Calculated properties

r2SCAN gives NScZr (#187) a shear modulus of 68 GPa and a Young's modulus of 172 GPa.
Experimentally, CSi (α, P63mc) at ambient pressure has a density of 3.2 g/cm³ (ceramic, sintered). r2SCAN predicts that CSi (#58) (at 9 GPa) has a lattice constant a of 5.023 Å, a lattice constant b of 5.482 Å, a lattice constant c of 3.030 Å, a density of 3.192 g/cm³, a mean distance to the nearest neighbour of 1.732 Å and a shortest distance from C to its first shell of neighbours of 1.591 Å.
HSE06 gives CuSbSr (#194) an electronic permittivity of 11.1, a refractive index of 3.33, a birefringence of 0.461, a reflectance below the gap of 0.290 and an electronic polarisability of 14.2 Å³ per formula unit.
r2SCAN predicts that the (110) surface of L10 GaMn has a surface energy of 1.31 J/m².
r2SCAN gives CrN₄Na₂V (#82) a nearest neighbours (Cr–N) of 1.76 Å, a nearest neighbours (V–N) of 1.80 Å and a nearest neighbours (Na–N) of 2.46 Å.
r²SCAN+U gives FMn₄O₇ (#7) a plasma frequency of 0.56 eV, a rms Fermi velocity of 1.63 ×10⁵ m/s, a resistivity times mean free path of 271 ×10⁻¹⁶ Ω m², a lowest plasma frequency of 0.49 eV, a highest plasma frequency of 0.63 eV and a resistivity times mean free path along best axis of 222 ×10⁻¹⁶ Ω m².
r2SCAN gives the (0001) surface of Ru2B3 (P63/mmc) (ending in B over Ru, B and B) a work function of 4.02 eV.
r2SCAN predicts that C₆H₁₆MgO₈ (#14) has a r2SCAN gap without the coupling of 5.98 eV.
r2SCAN gives C₄CoLa₃ (#12) an elastic constant (C46) of 13.9 GPa.
r2SCAN predicts that Ta2GeC (P63/mmc) has a bulk modulus of 225 GPa.
r²SCAN+rVV10 predicts that C₂H₂Cl₂N₂PbS₂ (#19) has a field gradient Vzz (Pb) of 4.68 ×10²¹ V/m² and a field gradient's asymmetry (Pb) of 0.93.
PBEsol + SOC gives IrPt₂Sn₃Y₃ (#189) a plasma energy of 3.3 eV, a root mean square Fermi speed of 0.43 ×10⁶ m/s, a states of both spins at Fermi level of 0.46 per eV per atom, an electron phonon coupling lambda of 0.28, a transport electron phonon coupling of 0.28 and a phonon energy below which half of the transport coupling lies of 14 meV.
PBEsol predicts that CrFe2AuN (P4/mmm) has a density of states within about 0.2 eV of the Fermi level of 0.994 states/eV per atom, a spin polarisation near the Fermi level of -35.80 %, a shear modulus (Hill average) of 101.9 GPa, a Young's modulus (Hill average) of 265.3 GPa, an elastic constant C11 of 347.1 GPa and an elastic constant C12 of 159.6 GPa.
HSE06+D3(BJ) predicts that In₂Mg₂Se₃Te₂ (#164) has a computed band gap of 1.89 eV.
HSE06 predicts that HgSnBi2 (P4/mmm) has a computed band gap of 0.00 eV.
r²SCAN+rVV10 gives PbSn₃Te₄ (#221) a field gradient Vzz (Pb) of 0.00 ×10²¹ V/m², a field gradient Vzz (Sn) of -0.197 ×10²¹ V/m² and a field gradient's asymmetry (Sn) of 0.00.
As measured, Nb (Im-3m) has a bulk modulus of 170.2 GPa (298 K, isothermal). PET-MAD, Reuss's bound at 300 K, on a structure that the potential relaxed and DFT didn't gives Nb a bulk modulus of 109 GPa.
r2SCAN predicts that BeInLa₃S₇ (#173) has a quadrupole coupling size (Be) of 0.108 MHz, a highest NQR line (Be) of 0.054 MHz, a field gradient Vzz (In) of 0.71 ×10²¹ V/m², a field gradient's asymmetry (In) of 0.00, a quadrupole coupling size (In) of 13.2 MHz and a highest NQR line (In) of 2.21 MHz.
PBEsol predicts that a neutral F interstitial in Ge3Si3N8 (P-6) (28-atom cell, from the pure elements) has a defect formation energy of -0.47 eV.
r²SCAN+rVV10 gives the ScAuSn (110)/aluminum phosphide (110) interface a work of separation of 1.43 J/m², a shortest distance across of 2.56 Å and an interface dipole of -0.624 eV.
HSE06 gives BiCu₂F₈Rb (#97) a sizes of the largest moments within atomic spheres (Cu) of 0.81 μB.
r²SCAN+U gives CrSn2F11 (Iba2) a mean Bader basin volume (Cr) of 7.9 Å³, a mean Bader basin volume (Sn) of 9.0 Å³ and a mean Bader basin volume (F) of 12.6 Å³.
r²SCAN + SOC predicts that hole transport in O₃W (#63) has a highest power factor over relaxation time (300 K) of 31 ×10¹⁰ W/(m K² s), a highest power factor over relaxation time (600 K) of 61 ×10¹⁰ W/(m K² s) and a highest power factor over relaxation time (900 K) of 86 ×10¹⁰ W/(m K² s).
HSE06 gives In2SnSiO6 (P31m) an onset of strong absorption (10 per μm) of 4.531 eV, a reflectance at 589 nm of 8.865 %, a refractive index at 589 nm of 1.848, an extinction coefficient at 589 nm of 0.000, a refractive index at 193 nm of 1.913 and an extinction coefficient at 193 nm of 0.569.